DFT results

Q: What does r²SCAN with HSE06 band edges give for a crystalline Ta₃NbC₄/HfO₂ stack (remark: a learned potential made the glass; doubtful)?
A: The p-type SBH is 3.886 eV.

Q: What does r²SCAN+U give for the (310) surface plane of orthorhombic dicopper trioxide (Cu₂O₃) (Fdd2)?
A: The E_vac − E_F is 6.8 eV.

Task: estimate the r²SCAN+rVV10 result for a-In₃₁.₆Zn₁₀.₅O₅₇.₉ (remark: a learned potential made the glass).
Answer: mass density (ρ) 6.611 g cm⁻³, E 106.084 GPa, mean cation coordination number 5.254, average bond distance 2.126 angstrom and energy of formation ΔE_f -1.724 eV atom⁻¹

Q: What does r²SCAN+U give for triclinic KMnCr₂O₈ (P-1)?
A: The minimum Cr–O interatomic distance is 1.59 angstrom, the minimum Mn–O interatomic distance is 1.90 angstrom and the minimum K–O interatomic distance is 2.75 angstrom.

Q: What does HSE06 give for monoclinic TiV₃O₉ (Cc)?
A: The magnitude of the largest V magnetic moment within atomic spheres is 0.63 μ_B.

Task: estimate the r2SCAN result for SbOF3 (P212121).
Answer: shear modulus 32.3 GPa, E 78.7 GPa, ν 0.22, calculated density 4.90 g cm⁻³, bulk modulus (K) 45.9 GPa and A_U 0.62

Task: estimate the r²SCAN+rVV10 result for NiTe (P42/m).
Answer: bulk modulus 85 GPa
In the lab, NiTe (P63/mmc) shows a bulk modulus of 103 GPa.

Task: estimate the r2SCAN result for orthorhombic Sc₅Ni₂Al₃ (Cmcm).
Answer: lowest principal value of ρ_e-ph at 300 K from the r2SCAN functional 71.80 micro-ohm cm